Simulation summary

Na$_3$VSe$_4$ [Pna2$_1$] was studied in r²SCAN+rVV10, where its volume of the conventional unit cell equals 785.3 Å³, its number of formula units Z equals 4 and its volume per atom equals 24.54 Å³.
Cs$_2$AlH$_5$ [P4/mmm] was studied in HSE06, where its volume of the unit cell equals 158.7 Å³, its number of atoms in the cell equals 8 and its volume per atom equals 19.83 Å³.
TiRuBe$_2$ [Fm-3m] was studied in PBE, where its conventional cell volume equals 183.2 Å³ and its number of atoms in the cell equals 16.
Within HISS, BaCa$_3$Ge$_8$ [R32] is found to have a unit cell volume (hexagonal axes) of 885.0 Å³ and a number of formula units Z of 3.
FeScSb$_2$O$_6$ [P-1] was studied in r²SCAN+U+rVV10, where its volume of the unit cell equals 585.2 Å³ and its number of formula units Z equals 4.
HfTe$_2$ [P-3m1] was studied in PBE+D3(BJ), where its volume of the conventional unit cell (Z = 1) equals 85.66 Å³.
Within r²SCAN+U, CuMnGeO$_4$ [Pnma] is found to have a unit cell volume of 325.1 Å³ and a number of atoms in the cell of 28.
Within SevenNet-l3i5 (machine-learned potential), In5AlN6 [Cm] is found to have a unit cell volume (24 atoms) of 362.3 Å³.
TiNb$_3$Ga$_4$ [Pmm2] was studied in r2SCAN, where its cell volume (8 atoms) equals 131.1 Å³.
Mg$_6$In$_2$N [P4/mmm] was studied in HSE06, where its volume of the conventional unit cell (Z = 1) equals 173.5 Å³ and its volume per atom equals 19.28 Å³.
NiAgBi$_2$ [P-3m1] was studied in r²SCAN+rVV10, where its unit cell volume equals 88.67 Å³ and its number of formula units Z equals 1.
Mg$_2$Ni [Fm-3m] was studied in PET-OMat-S (machine-learned potential), where its volume of the unit cell equals 228.8 Å³ and its number of atoms in the cell equals 12.
NaCl-type WN was studied in rSCAN, where its cell volume equals 80.91 Å³ and its number of atoms in the cell equals 8.
Within r2SCAN, CeAsS [P4/nmm] is found to have a unit cell volume (6 atoms) of 134.9 Å³.
Cd3SSe2 [Cc] was studied in r2SCAN, where its volume of the unit cell (Z = 4) equals 663.2 Å³.
Fe$_7$Cu [Fm-3m] was studied in r2SCAN, where its unit cell volume equals 383.4 Å³ and its number of formula units Z equals 4.
Zr2Bi [I4/mmm] was studied in HSE06, where its conventional cell volume (12 atoms) equals 282.4 Å³.
Sr2TiCoO6 [P4/mmm] was studied in CHGNet 0.3.0 (machine-learned potential), where its unit cell volume equals 118.5 Å³ and its number of formula units Z equals 1.
Within r2SCAN, ZrTi$_2$Sn [Cmcm] is found to have a unit cell volume (16 atoms) of 321.9 Å³ and a volume per atom of 20.12 Å³.
Within r2SCAN, TiW4 [I4/mmm] is found to have a conventional cell volume of 158.6 Å³ and a number of atoms in the cell of 10.
Within PET-OMat-S (machine-learned potential), TaWN$_2$ [P-6m2] is found to have a unit cell volume of 42.77 Å³, a number of atoms in the cell of 4 and a volume per atom of 10.69 Å³.
Within r2SCAN, UZr$_2$N$_3$ [C2/m] is found to have a conventional cell volume (24 atoms) of 310.3 Å³ and a volume per atom of 12.93 Å³.
Within PBEsol, TiLiAu [I4mm] (remark: not the ground state) is found to have a conventional cell volume of 92.47 Å³ and a number of atoms in the cell of 6.
Ti6Al2O [Fm-3m] was studied in r2SCAN, where its unit-cell volume equals 541.6 Å³, its number of formula units Z equals 4 and its volume per atom equals 15.04 Å³.
Within r²SCAN+rVV10, NaBH$_4$ [P4$_2$/nmc] is found to have a volume of the conventional unit cell (Z = 2) of 104.6 Å³.
pyrochlore Lu$_2$Ti$_2$O$_7$ was studied in r²SCAN+rVV10+SOC, where its unit cell volume (88 atoms) equals 991.6 Å³ and its volume per atom equals 11.27 Å³.
Within PBE, Ta$_3$Co$_3$Ge$_2$Si [P-6] is found to have a volume of the conventional unit cell (9 atoms) of 125.7 Å³.
Within HSEsol, Ca$_2$CdZn$_2$Te$_5$ [I-4m2] is found to have a unit cell volume (Z = 2) of 692.4 Å³.
SnSi$_3$CGe$_3$ [Pmm2] was studied in PBEsol, where its volume of the unit cell equals 156.8 Å³ and its number of formula units Z equals 1.
Within r²SCAN+rVV10, C$_{16}$H$_{20}$MnN$_{10}$O$_4$S$_2$ [P-1] is found to have a cell volume of 534.2 Å³ and a number of formula units Z of 1.
BaPb2Zn3O6 [C2] was studied in PBEsol, where its unit cell volume (Z = 2) equals 380.5 Å³.
Within PET-MAD-S 1.6 (machine-learned potential), Ca$_2$SbCl [P3m1] is found to have a cell volume V (4 atoms) of 136.5 Å³ and a volume per atom of 34.13 Å³.